compound & symmetry & observed & functional & result \\
\hline
SrGe5(P2Se6)3 & Pc & - & r2SCAN+rVV10 & theoretical density 4.45 g/cm^3; ΔE vs. competing phases 45 meV atom⁻¹; atomisation energy per atom 3.40 eV atom⁻¹ \\
AlCr$_2$Te$_4$ & No. 164 & - & r2SCAN & theoretical density 5.50 g/cm^3; ΔE vs. competing phases 21 meV atom⁻¹; atomisation energy per atom 3.28 eV atom⁻¹; total DOS at the Fermi energy 0.26 per eV per atom \\
LiTi$_2$B$_6$ & No. 12 & - & PBEsol & theoretical density 3.67 g/cm^3; ΔE vs. competing phases 83 meV atom⁻¹; total DOS at the Fermi energy 0.15 per eV per atom \\
indium antimonate (InSbO$_4$) & No. 13 & InSbO4 (tetragonal, P42/mnm): density 6.89 g/cm³ (calculated from lattice parameters) & r2SCAN & theoretical density 6.89 g/cm^3; ΔE vs. competing phases 10 meV atom⁻¹; atomisation energy per atom 4.43 eV atom⁻¹ \\